Cd$_3$PFI$_2$ in Pm
functional: MS-PBEl
E$_{form}$: -0.67 eV/atom

HHgCl3 in P-1, at 1.5 GPa
functional: r²SCAN+D3(BJ)
mean atomic volume: 22.3 A^3/atom

MnFe$_3$ in I4/mmm
functional: GGA-PBEsol
remark: doubtful
cell parameter a: 3.431 Å
cell parameter along the c axis: 6.992 Å
crystallographic density D$_x$: 8.977 g/cm^3
average nearest-neighbor distance: 2.426 Å
shortest interatomic distance d$_{min}$: 2.426 Å

Li2B3O4F3 in P212121
functional: r²SCAN
single-axis rms displacement u$_{rms}$ (Li, 298 K): 0.135 Å
single-axis rms displacement u$_{rms}$ (B, 298 K): 0.105 Å
single-axis rms displacement u$_{rms}$ (O, 298 K): 0.120 Å
single-axis rms displacement u$_{rms}$ (F, 298 K): 0.149 Å

Ag$_4$CuAl$_5$ in P$\bar{6}$m2
functional: GGA-PBEsol
C33: 206.6 GPa
C44: 41.02 GPa
Poisson's ratio (Voigt–Reuss–Hill average): 0.342
v$_L$ (polycrystal): 4.910 km s⁻¹
v$_t$ (polycrystal): 2.404 km s⁻¹
Debye temperature derived from elastic moduli: 321.5 K

lithium ditungstate in P$\bar{1}$
functional: r²SCAN+U
E$_{form}$: -2.31 eV/atom

BaAu9Sb2 in R-3m
functional: r²SCAN
mean atomic volume: 23.4 A^3/atom

CsLiSeO$_4$ in P31c
functional: r²SCAN
average electron effective mass: 0.66 m_0

AgCd$_2$InSe$_4$ in I$\bar{4}$2m, In monovacancy, in the growth regime where the defect forms most readily
functional: r²SCAN+rVV10 with HSE06 band edges
remark: further charges may be stable
energy of defect formation with the Fermi level at the gap centre: 2.37 eV

Hg$_3$BeSe$_4$ in P$\bar{4}$3m
functional: r²SCAN+rVV10
total magnetic moment per atom: 0.00 μ_B/atom

nickel(II) stannate in R$\bar{3}$, double counting: following, bands: r2scan, kelvin: 600
functional: r²SCAN+DMFT at 600 K
smaller of the magnetic-ion shares of the valence and conduction band edge states in DMFT, taken as 0 when no gap exists or a wide band sets it: 0.00 %

MgCdSe2 in Cm
functional: r²SCAN
refractive index with the optical electric field at polar angle 37° from the z-axis and azimuthal angle 180° from the x-axis: 2.255
n$_b$: 2.264
refractive index with the optical electric field at polar angle 53° from the z-axis and azimuthal angle 0° from the x-axis: 2.283